First-principles data

Crystal & Symmetry & Case & Theory & Result \\
\hline
rhombohedral ordered Mg0.5Zn0.5Se & R3m, No. 160 & (0001) biaxial strain, ε = -2.4% & DFT-r2SCAN & lattice constant a 4.001 Å; lattice constant c 20.49 Å; density 4.342 g/cm³; mean distance to the nearest neighbour 2.463 Å; shortest distance from Mg to its first shell of neighbours 2.506 Å; longest distance from Mg to its first shell of neighbours 2.571 Å \\
Mn3FeGe2 & Ibam & - & DFT-r2SCAN & log moment slope with log volume 0.77; hydrostatic bulk modulus 92.8 GPa \\
Y2ZnGa2 & C2/m & - & DFT-r2SCAN & magnetisation 0.060 T; spin polarisation at Fermi level 28 % \\
triclinic C18H10F6 & P-1, No. 2 & - & r2SCAN+rVV10 & mean Bader basin volume (C) 9.8 Å³; mean Bader basin volume (H) 6.2 Å³; mean Bader basin volume (F) 15.6 Å³ \\
triclinic SrGa2(SeO3)4 & P-1, No. 2 & - & DFT-r2SCAN & electron density of states mass 7.5 m_e; effective density of conduction states at 300 K 5.1e+20 per cm³; distance to the next conduction band 0.01 eV; hole mass 11 m_e; hole density of states mass 8.8 m_e; effective density of valence states at 300 K 6.6e+20 per cm³ \\
tetragonal MgTeO4 & I-4, No. 82 & - & DFT-r2SCAN & lowest optical phonon at the zone centre (negative if imaginary) 93.90 cm⁻¹ \\
FeIrPt6 & I4/mmm & +2% biaxial strain in the (001) plane & r2SCAN+SOC & density of states within about 0.2 eV of the Fermi level 0.840 states/eV per atom; largest spin moment on one atom 3.446 μB; largest orbital moment on one atom, in size 0.058 μB \\
rhombohedral CsLi2CeCl6 & R-3, No. 148 & - & r2SCAN+U shifted to the HSE06 gap & refractive index at 589 nm (across c) 1.54; refractive index at 589 nm (along c) 1.53 \\
hexagonal BaAuIn & P-62m, No. 189 & - & DFT-r2SCAN & states at the Fermi level per eV per atom of its element (Ba 5d) 0.69; states at the Fermi level per eV per atom of its element (Au 5d) 0.076; states at the Fermi level per eV per atom of its element (In 5s) 0.043; states at the Fermi level per eV per atom of its element (In 5p) 0.82 \\
V6O11F & Pm & - & r2SCAN+U & electron mass (at 9° from c) 1.2 m_e; electron mass (at 9° from the normal to the bc plane) 2.3 m_e; electron mass (along b) 2.5 m_e \\
Sr2Ir & Fm-3m & - & DFT-r2SCAN & reflectance (450 nm) 40 %; reflectance (550 nm) 32 %; reflectance (633 nm) 49 %; reflectance (650 nm) 52 % \\
La8Co3Pt & P1 & - & DFT-r2SCAN & states at Fermi level with spin-orbit coupling 0.74 per eV per atom; cohesive energy with spin-orbit coupling 4.34 eV/atom \\